Calculated properties

| Compound | Space group | System | Functional | Remark | Result | measured |
|---|---|---|---|---|---|---|
| CaIrO4 | Pc | - | r2SCAN shifted to the HSE06 gap | - | refractive index in the long-wavelength limit 3.52; optical dielectric constant 12.4; real refractive index (589 nm) 2.75; double refraction at long wavelengths 0.698; birefringence value (Δn) at λ = 589 nm 2.671; threshold energy for direct absorption of 1 per micrometer 1.09 eV | - |
| PbTbCuSe3 | Pnma | - | DFT-r2SCAN | 4f levels left out | formation energy relative to the convex hull 0.0 meV/atom; theoretical density 7.55 g/cc; E_form (SOC) -1.156 eV/atom | PbTbCuSe3 (orthorhombic): density 7.651 g/cm³ (calculated from X-ray cell) |
| VTiCN | #160 | 5 GPa | r2SCAN+rVV10 | - | mean atomic volume 9.1 Å^3/atom | - |
| Sr6ScAl(BO3)6 | R-3 | - | DD-r2SCANH with spin-orbit coupling | - | DD-r²SCANH Eg(min. direct) − Eg(fundamental) 0.05 eV | - |
| NaSm3SiS7 | #173 | - | DFT-r2SCAN | - | conduction-band effective mass parallel to the ab plane 1.4 m_0; electron mass parallel to the c-axis 0.59 m_0 | - |
| amorphous Ge37As23Se40 | - | - | r2SCAN+rVV10 | a learned potential made the glass | mass per unit volume 4.71 g/cc | - |
| BaMg2Sb2(0001) (P-3m1) grown on ScTaO4(010) (P2/c) | - | - | r2SCAN+rVV10 with HSE06 band edges | - | valence band offset ΔEv (positive if lower in ScTaO4) 4.55 eV; conduction band offset ΔEc (positive if lower in ScTaO4) -0.0782 eV | - |
| La6FeCoC8 | #2 | - | DFT-HSE06 | - | mean atomic volume 16.9 Å^3/atom | - |
| PtZr3Se6Te2 | #156 | 4.5 GPa | LDA (VWN) | - | D(E) averaged from about 0.4 eV below to about 0.4 eV above EF 0.288 states/eV per atom | - |
| Cu2SiSe3 | #44 | (100) slab, 11.7 Å thick | r2SCAN+D3(BJ)-ATM | - | surface energy 0.34 J/m² | - |
| PbTi3O7 | #11 | lead on the titanium site, 2e position (0.55, 0.25, 0.9), grown under conditions most conducive to this defect | r2SCAN with HSE06 band edges | further charges may be stable | defect formation energy ΔHD,q (q = 0, EF = EV) 1.79 eV; defect formation energy ΔHD,q (q = -1, EF = EV) 4.22 eV; defect formation energy ΔHD,q (q = -2, EF = EV) 6.24 eV | - |
| C12H13NO3RuSi | #2 | - | r2SCAN+rVV10 | - | energy separation between the two highest valence bands 0.00 eV | - |